Computed values

compound	space group	method	result
SnB2S4	P2_1/c	r2SCAN	elastic stiffness C44 29.9 GPa; elastic stiffness C55 20.7 GPa; elastic stiffness C66 24.7 GPa; elastic stiffness C15 -7.9 GPa; elastic stiffness C25 -0.8 GPa; elastic stiffness C35 -26.5 GPa
Ta5W4Cr	P4/mmm	r2SCAN	colour parameter L* 75; CIE 1976 a* coordinate 3; CIE 1976 b* coordinate -1; CIELAB chroma C* 3
Rb3Pm2HoSe6	C2/m	r2SCAN+rVV10	cell volume per atom 31.1 A^3/atom
Bi2SnTe5	P1	r2SCAN+rVV10	computed minimum direct band gap 0.79 eV